BeHgCdS3 (Imm2)
functional: SevenNet-0 (machine-learned potential)
lowest optical phonon at the zone centre (negative if imaginary): 32.41 cm⁻¹